Calculated properties

Compound	Space group	Theory	Remark	Result
HfNi4P2	P4_2/mnm	r²SCAN	-	unit cell volume (14 atoms) 166.7 Å³
CsSbF6	R-3	r²SCAN	-	unit-cell volume (hexagonal axes) 440.8 Å³; number of formula units Z 3
Sc3Cu2Al	P4/mmm	PBEsol	-	unit cell volume (6 atoms) 103.6 Å³; volume per atom 17.27 Å³
HgMn2Te4	Fd-3m	r²SCAN	-	conventional cell volume (Z = 8) 1648 Å³
ZnFeTe2	Pmmm	MACE-MPA-0 (machine-learned potential)	doubtful	cell volume 90.95 Å³; number of formula units Z 1
TiSnO4	I-4m2	r2SCAN+D3(BJ)-ATM	-	volume of the conventional unit cell 150.6 Å³; number of formula units Z 2
InAl2P3	Imm2	r2SCANh	-	conventional cell volume (Z = 2) 263.9 Å³
Sr2BiNbO6	P4/mmm	r²SCAN	-	unit cell volume (10 atoms) 151.9 Å³